Simulation summary

1. GdRbTe₄ (P4/nbm): r²SCAN+rVV10 energy above the convex hull 0.0 meV atom⁻¹, cohesion energy 3.63 eV atom⁻¹, ρ 5.90 g/cc, ΔE_f with SOC -1.100 eV atom⁻¹